According to r2SCAN with spin–orbit coupling, ordered Ge0.4375Si0.5625 in P1, no. 1 (remark: The undoped crystal's own electrons and holes change the coefficient by 10 μV/K or more up to 10¹⁹ per cm³ at 900 K, and the second set's often at heavier doping and lower temperature too. Those values hang on the gap, and on giving electrons and holes the same relaxation time. r2SCAN usually makes a gap too narrow. HSE06 gives these bands a gap of 1.00 eV) has a thermoelectric power of the undoped crystal at 600 K of 27 μV K⁻¹ and a thermoelectric power of the undoped crystal at 900 K of 37 μV K⁻¹.